| formula | symmetry | case | method | remark | result |
|---|---|---|---|---|---|
| rhombohedral Sb₂Te₂S | #166 | antisite Te on the Sb sublattice, in the growth regime where the defect forms most readily | r²SCAN+rVV10 with HSE06 band edges | further charges may be stable | ΔHf (EF = E_VBM + Eg/2) 0.70 eV |
| rhombohedral SrCa₃Ag₆Ge₂ | #160 | - | PET-MAD-S 1.6 (machine-learned potential) | - | Hill shear modulus 24.71 GPa; VRH Young's modulus 65.12 GPa; elastic stiffness constant C11 106.7 GPa; elastic stiffness constant C12 49.85 GPa; elastic stiffness constant C13 36.88 GPa; elastic stiffness constant C33 83.14 GPa |
| orthorhombic PtAg (010) surface | #59 | d_slab = 9.4 Å | rMS-RPBEl | doubtful: the cells may differ in a second way, such as a distortion that only some of them made, so their differences needn't come from the stated change | workfunction 4.89 eV |
| cubic K₆MgCl₈ | #225 | - | diffusion Monte Carlo on cohesion (with LDA's fixed nodes, against r²SCAN) | - | cohesive energy correction ΔE_coh from diffusion quantum Monte Carlo 0.07 eV per atom |